r²SCAN run on L12 Fe3Pt (#221), +1% biaxial strain in the (111) plane, other dimensions held (remark: doubtful) finished: elastic strain energy = 2.424 meV/atom